DFT results

Calculations on Cs2AgCuO2 in P21/c with DFT-r2SCAN yield a volume of the conventional unit cell (Z = 2) of 325.8 Å³.
With r2SCAN+rVV10, we obtain for IrSiS in P21/c a cell volume (Z = 4) of 187.3 Å³.
With rVV10, we obtain for C4H5NO4S in P-1 a conventional cell volume (30 atoms) of 297.7 Å³.
Calculations on Ba3SrNb2O9 in P63/mmc with DFT-PBEsol yield a volume of the unit cell (30 atoms) of 492.6 Å³.
Calculations on CoCuAl6 in P-6m2 with EAM (force field) yield a unit cell volume (Z = 1) of 132.6 Å³.
With DFT-r2SCAN, we obtain for Y2(CN2)3 (yttrium carbodiimide) in R-3c a cell volume (hexagonal axes, 66 atoms) of 1074 Å³.
Calculations on chalcopyrite copper gallium telluride with optB88-vdW yield a unit-cell volume (Z = 4) of 463.3 Å³ and a volume per atom of 28.96 Å³.
With r2SCAN+rVV10, we obtain for Tl2HgAuCl6 in C2/m a cell volume of 564.4 Å³ and a number of atoms in the cell of 20.
With DFT-PBE, we obtain for GaSc3AlN5 in R3m a cell volume V (hexagonal axes, 30 atoms) of 317.0 Å³.
With DFT (LDA), we obtain for IrAsTe in Pmn21 a volume of the unit cell of 121.8 Å³ and a number of formula units Z of 2.
Calculations on PbSi3CGe3 in Amm2 with HISS yield a unit cell volume of 301.0 Å³, a number of atoms in the cell of 16 and a volume per atom of 18.81 Å³.
With DFT-r2SCAN, we obtain for NaCuFe2S4 in P-1 a unit cell volume (16 atoms) of 316.0 Å³.
Calculations on Li2HgTe2 in I4/mmm with MACE-MPA-0 (machine-learned potential) yield a unit cell volume of 309.5 Å³ and a number of formula units Z of 2.
Calculations on GeBiSbS4 in I-4m2 with MACE-MPA-0 (machine-learned potential) yield a unit cell volume (Z = 2) of 342.5 Å³.
With DFT-r2SCAN, we obtain for Ca3NiGa3Si2 in P-62m a cell volume V of 173.0 Å³ and a number of atoms in the cell of 9.
With r2SCAN+rVV10, we obtain for MoPb12S2 in R3m a unit-cell volume (hexagonal axes, 45 atoms) of 1250 Å³.
Calculations on Cu2O (cuprous oxide) in Fm-3m with DFT-PBEsol yield a volume of the unit cell (12 atoms) of 131.1 Å³.
Calculations on Hf2TiPd2Ni2As4 in Pm with DFT-r2SCAN yield a unit-cell volume (11 atoms) of 180.2 Å³ and a volume per atom of 16.38 Å³.
With r2SCAN+rVV10, we obtain for Sr3Ca6Sn2GeS12 in P3m1 a unit cell volume of 583.7 Å³ and a number of formula units Z of 1.
Calculations on ZrTiO4 (zirconium titanate) in Pmn21 with DFT-PBE yield a volume of the unit cell (12 atoms) of 231.1 Å³.
Calculations on Al2GaAs3 in Imm2 with DFT-r2SCAN yield a cell volume (12 atoms) of 274.0 Å³ and a volume per atom of 22.84 Å³.
With DFT-r2SCAN, we obtain for WO3 (tungsten trioxide) in P4/nmm a conventional cell volume of 111.5 Å³ and a number of formula units Z of 2.
With DFT-PBE, we obtain for PtPd3Si4 in Pm a unit cell volume (Z = 1) of 121.1 Å³.
With r2SCAN+rVV10, we obtain for rhombohedral chromium(III) chloride a volume of the conventional unit cell (hexagonal axes, Z = 6) of 527.7 Å³.
With DFT-PBE, we obtain for PbCdHgSn2S5 in I4mm (remark: doubtful: the cells may differ in a second way, such as a distortion that only some of them made, so their differences needn't come from the stated change) a unit-cell volume of 482.8 Å³, a number of atoms in the cell of 20 and a volume per atom of 24.14 Å³.
With PET-MAD-S 1.6 (machine-learned potential), we obtain for 15R-ZnS in R3m a unit cell volume (hexagonal axes, 30 atoms) of 587.9 Å³.
With DFT-PBE, we obtain for Pb3ZrNb2O9 in Cmm2 a unit-cell volume of 421.0 Å³ and a number of formula units Z of 2.
With DFT-PBE, we obtain for Ta2O5 (tantalum pentoxide) in Cmmm a unit-cell volume (14 atoms) of 198.0 Å³ and a volume per atom of 14.15 Å³.
Calculations on Zr3Ti4 in P63/m with DFT-r2SCAN yield a volume of the conventional unit cell (14 atoms) of 279.6 Å³ and a volume per atom of 19.97 Å³.
With r2SCAN+rVV10, we obtain for Tl3YPu2Te6 in C2/m a unit cell volume (24 atoms) of 841.4 Å³ and a volume per atom of 35.06 Å³.
Calculations on Ti3Hg in Pm-3m with revPBE yield a unit cell volume (Z = 1) of 72.28 Å³.
With PET-OMat-S (machine-learned potential), we obtain for NiCuAl2 in Imm2 a unit cell volume of 103.9 Å³ and a number of atoms in the cell of 8.